DFT results

When MoNbTa₂Te₈ (Imm2, no. 44) is calculated with HSE06 hybrid DFT, the theoretical minimum direct band gap is 0.32 eV.
When Ti₂PS₂ (R-3m, no. 166) is calculated with r2SCAN+rVV10, the G-modulus is 35.2 GPa, the Young's modulus E is 87.3 GPa, the Poisson's ratio (μ) is 0.24, the density ρ is 3.57 g/cm3, the bulk modulus is 48.2 GPa and the universal anisotropy is 2.8.
When ZrSc₃Sb₂ (P-4m2, no. 115) is calculated with r2SCAN meta-GGA, the N(EF) including spin-orbit coupling is 0.70 per eV per atom.
When CePbTeO₆ (P-31c, no. 163) is calculated with r2SCAN meta-GGA, the minimum Te–O interatomic distance is 1.94 Å, the minimum Ce–O interatomic distance is 2.27 Å and the minimum Pb–O interatomic distance is 2.58 Å.